Computed values

1. Ti₄HfN₄ (No. 87): r2SCAN density ρ 7.18 g cm⁻³, decomposition energy ΔE_d (compound minus competing phases) 48 meV per atom, cohesive energy E_c 6.69 eV per atom, electronic density of states at the Fermi level N(E_F) 0.48 per eV per atom